| formula | symmetry | functional | result |
|---|---|---|---|
| Y6SiC2I6 | C2/m | r²SCAN+D3(BJ) | cell volume V 862.2 Å³; number of formula units Z 2 |
| Au8 Ba2 Bi3 Sb1 | Pm | GGA-PBEsol | cell volume V (Z = 1) 341.8 Å³ |
| Hf1 Mg3 Ni6 Zr2 | Immm | mBEEF | cell volume V (24 atoms) 352.1 Å³; volume per atom 14.67 Å³ |
| Al1 In1 N2 Ti6 | Fm3̄m | LAK | cell volume V (40 atoms) 589.3 Å³ |